Computed values

According to r2SCAN+rVV10, bilayer NbSe2Br2 (group 12) has a layer-breathing force constant per unit area (K$_z$) of 42.6 GPa/nm, an interlayer shear stiffness of 9.8 GPa/nm and an interlayer gap d$_{gap}$ (nucleus to nucleus) of 2.253 angstrom.

According to r2SCAN+rVV10, 2L-RhTe$_2$ has a layer-breathing force constant per unit area (K$_z$) of 124.5 GPa/nm, an interlayer shear stiffness of 40.6 GPa/nm and an interlayer gap d$_{gap}$ (nucleus to nucleus) of 2.700 angstrom.

At the r2SCAN+rVV10 level, 2L-Al$_2$Te$_5$ shows a layer-breathing force constant per unit area (K$_z$) of 35.1 GPa/nm, an interlayer shear stiffness of 14.5 GPa/nm and an interlayer gap d$_{gap}$ (nucleus to nucleus) of 2.72 angstrom.